monoclinic C16H15N3O2 (Cc) by r2SCAN+rVV10 => energy above hull 251 meV/atom, cohesive energy 5.03 eV/atom, density 1.50 g/cm³
NaAg3Cl4 (I-42m) by r2SCAN+rVV10 => energy above hull 72 meV/atom, cohesive energy 2.96 eV/atom, density 4.51 g/cm³
rhombohedral Ba3Sr3PuO8 (R-3m) by DFT-r2SCAN => energy above hull 48 meV/atom, cohesive energy 5.49 eV/atom, density 5.88 g/cm³, formation energy with spin-orbit coupling -3.007 eV/atom
AgRhMo2O8 (P-3m1) by DFT-r2SCAN => energy above hull 49 meV/atom, cohesive energy 5.09 eV/atom, density 4.93 g/cm³